DFT results

Formula & Space group & Functional & Theoretical self-trapped electron level above the VBM (any SOC correction included in the gap) [eV] \\
\hline
tetragonal LaVO4 & I41/amd & derived from HSE06, and from the study of self-trapping (r²SCAN, with the carrier's self-interaction removed), with any spin-orbit correction & 3.21 \\